Pd$_3$Cu$_2$Sn [Cmmm, #65] | DFT-r2SCAN | average Bader volume per Pd atom 16.5 Å^3 | average Bader volume per Cu atom 11.7 Å^3 | average Bader volume per Sn atom 15.2 Å^3
La3Ru3Zn8 [Immm] | DFT-r2SCAN | average Bader volume per La atom 22.1 Å^3 | average Bader volume per Ru atom 19.8 Å^3 | average Bader volume per Zn atom 17.6 Å^3
Ca$_2$Hg [Pnma, #62] | DFT-r2SCAN | average Bader volume per Ca atom 17.8 Å^3 | average Bader volume per Hg atom 58.0 Å^3
Cr$_2$FeIr$_8$ [C2/m, #12] | DFT-r2SCAN | average Bader volume per Cr atom 9.1 Å^3 | average Bader volume per Fe atom 9.2 Å^3 | average Bader volume per Ir atom 15.5 Å^3
Y3RuPt2InSn2 [Amm2] | DFT-r2SCAN | average Bader volume per Y atom 15.1 Å^3 | average Bader volume per Ru atom 22.1 Å^3 | average Bader volume per Pt atom 28.5 Å^3 | average Bader volume per In atom 22.1 Å^3 | average Bader volume per Sn atom 23.2 Å^3
Rb$_4$Pu$_3$SnTe$_8$ [R$\bar{3}$m, #166] | r2SCAN+rVV10 | average Bader volume per Rb atom 30.1 Å^3 | average Bader volume per Pu atom 23.3 Å^3 | average Bader volume per Sn atom 26.3 Å^3 | average Bader volume per Te atom 49.4 Å^3
C20H20F6O4PS8 [P-1] | r2SCAN+rVV10 | average Bader volume per C atom 8.9 Å^3 | average Bader volume per H atom 6.1 Å^3 | average Bader volume per P atom 2.2 Å^3 | average Bader volume per O atom 13.9 Å^3 | average Bader volume per S atom 23.1 Å^3 | average Bader volume per F atom 14.3 Å^3
Sr$_4$AlSn$_8$ [Pmm2, #25] | DFT-r2SCAN | average Bader volume per Sr atom 21.2 Å^3 | average Bader volume per Al atom 16.4 Å^3 | average Bader volume per Sn atom 38.7 Å^3
PbAl2Te4 [P4/nbm] | r2SCAN+rVV10 | average Bader volume per Pb atom 28.2 Å^3 | average Bader volume per Al atom 8.1 Å^3 | average Bader volume per Te atom 44.2 Å^3
La$_2$ScZn$_3$Ga$_4$ [P$\bar{4}$m2, #115] | DFT-r2SCAN | average Bader volume per La atom 23.6 Å^3 | average Bader volume per Sc atom 12.6 Å^3 | average Bader volume per Zn atom 18.7 Å^3 | average Bader volume per Ga atom 22.7 Å^3
Ba$_3$Ge$_2$Si [Pnma, #62] | DFT-r2SCAN | average Bader volume per Ba atom 32.2 Å^3 | average Bader volume per Ge atom 38.8 Å^3 | average Bader volume per Si atom 27.2 Å^3
C$_{10}$H$_{10}$Br$_2$O$_6$ [Cc, #9] | r2SCAN+rVV10 | average Bader volume per C atom 7.3 Å^3 | average Bader volume per H atom 5.6 Å^3 | average Bader volume per O atom 16.3 Å^3 | average Bader volume per Br atom 34.7 Å^3
Ba4Sc3O10 [I4/mmm] | DFT-r2SCAN | average Bader volume per Ba atom 23.3 Å^3 | average Bader volume per Sc atom 8.1 Å^3 | average Bader volume per O atom 14.5 Å^3
calcium oxyapatite (Ca$_{10}$O(PO$_4$)$_6$) | DFT-r2SCAN | average Bader volume per Ca atom 12.2 Å^3 | average Bader volume per P atom 2.8 Å^3 | average Bader volume per O atom 15.5 Å^3
LaY2In2 [Cmcm] | DFT-r2SCAN | average Bader volume per La atom 27.1 Å^3 | average Bader volume per Y atom 22.8 Å^3 | average Bader volume per In atom 37.2 Å^3
Sc$_4$Ru$_2$PtSn [R$\bar{3}$m, #166] | DFT-r2SCAN | average Bader volume per Sc atom 10.4 Å^3 | average Bader volume per Ru atom 24.6 Å^3 | average Bader volume per Pt atom 26.3 Å^3 | average Bader volume per Sn atom 26.1 Å^3
CoFe$_2$(PO$_4$)$_3$ [R$\bar{3}$c, #167] | r2SCAN+U | average Bader volume per Co atom 8.8 Å^3 | average Bader volume per Fe atom 7.5 Å^3 | average Bader volume per P atom 2.8 Å^3 | average Bader volume per O atom 14.8 Å^3
Pr$_2$Co$_2$Al [Immm, #71] | DFT-r2SCAN | average Bader volume per Pr atom 22.4 Å^3 | average Bader volume per Co atom 21.2 Å^3 | average Bader volume per Al atom 17.7 Å^3
CuGe$_2$P$_3$ [Cc, #9] | DFT-r2SCAN | average Bader volume per Cu atom 14.2 Å^3 | average Bader volume per Ge atom 16.7 Å^3 | average Bader volume per P atom 22.4 Å^3
FeNi$_3$Al$_4$ [P4/mmm, #123] | DFT-r2SCAN | average Bader volume per Fe atom 17.4 Å^3 | average Bader volume per Ni atom 17.8 Å^3 | average Bader volume per Al atom 6.2 Å^3
ordered K$_{1.5}$Li$_{0.5}$MoO$_4$ [P$\bar{3}$m1, #164] | DFT-r2SCAN | average Bader volume per K atom 18.7 Å^3 | average Bader volume per Li atom 3.5 Å^3 | average Bader volume per Mo atom 10.9 Å^3 | average Bader volume per O atom 17.6 Å^3
C$_2$H$_4$BrN$_3$ [P2$_1$/c, #14] | r2SCAN+rVV10 | average Bader volume per C atom 8.5 Å^3 | average Bader volume per H atom 4.0 Å^3 | average Bader volume per N atom 13.9 Å^3 | average Bader volume per Br atom 41.1 Å^3
Y$_5$BiSb$_4$ [R$\bar{3}$m, #166] | r2SCAN+rVV10 | average Bader volume per Y atom 16.9 Å^3 | average Bader volume per Bi atom 43.9 Å^3 | average Bader volume per Sb atom 42.5 Å^3
LaMnPoO$_6$ [C2/c, #15] | r2SCAN+U | average Bader volume per La atom 19.5 Å^3 | average Bader volume per Mn atom 7.9 Å^3 | average Bader volume per Po atom 11.8 Å^3 | average Bader volume per O atom 15.0 Å^3